Computed values

Calculations on (C2H3N)2(I2) (C2/m) with r²SCAN+D4 yield a density of 2.48 g/cm³ and an energy above competing phases of 327 meV/atom.